Computed values

Zn$_{2}$HgMg$_{2}$O$_{5}$ (space group R3m), under an applied pressure of 12 GPa; r2SCAN meta-GGA; (V − V$_{0}$)/V$_{0}$: -7.771 %
Al2Se2Te (space group I41md), at 4 GPa; r2SCAN meta-GGA; (V − V$_{0}$)/V$_{0}$: -11.20 %
Al$_{2}$Nb$_{3}$ (space group P4/mbm), under an applied pressure of 10 GPa; r2SCAN meta-GGA; (V − V$_{0}$)/V$_{0}$: -5.265 %
Lu8O8H7F (space group R3m), at 15 GPa; HSE06 hybrid DFT; (V − V$_{0}$)/V$_{0}$: -9.232 %
AlRbSe$_{2}$O$_{8}$ (space group P$\bar{3}$m1), under an applied pressure of 8 GPa; r2SCAN meta-GGA; (V − V$_{0}$)/V$_{0}$: -15.71 %
YbFCl (space group P4/nmm), at 12 GPa; HSE06 hybrid DFT (remark: doubtful: two programs disagree under PBEsol); (V − V$_{0}$)/V$_{0}$: -12.87 %
CdSn3O4 (space group I4mm), at 8 GPa; HSE06+D3; (V − V$_{0}$)/V$_{0}$: -12.12 %
Al$_{2}$In$_{6}$Sb$_{3}$As$_{5}$ (space group R3m), under an applied pressure of 1 GPa; r2SCAN meta-GGA; (V − V$_{0}$)/V$_{0}$: -1.750 %
BI3 (space group P63/m), at 8 GPa; HSE06+D3; (V − V$_{0}$)/V$_{0}$: -38.13 %
LaLuO3 (space group P3m1), at 6 GPa; DFT (PBEsol); (V − V$_{0}$)/V$_{0}$: -4.115 %
In4GaAsSb4 (space group R3m), at 4.5 GPa; r2SCAN meta-GGA; (V − V$_{0}$)/V$_{0}$: -7.636 %
AlPd$_{2}$Nb (space group P4/mmm), under an applied pressure of 6 GPa; r2SCAN meta-GGA; (V − V$_{0}$)/V$_{0}$: -2.918 %